Computed values

At the r2SCAN level, Ag2 Mg8 Ru1 (Immm) shows a resistivity times mean free path along worst axis of 33.8 ×10⁻¹⁶ Ω m².
According to r2SCAN, Ge1 Rh1 Y2 (P21/m) has a resistivity times mean free path along worst axis of 33.0 ×10⁻¹⁶ Ω m².
According to r2SCAN, Ag2 Ca1 Sr2 (P4/mbm) has a resistivity times mean free path along worst axis of 24.9 ×10⁻¹⁶ Ω m².
According to r2SCAN, Al3 Cu1 Pd2 Zn3 (P-62m) has a resistivity times mean free path along worst axis of 16.6 ×10⁻¹⁶ Ω m².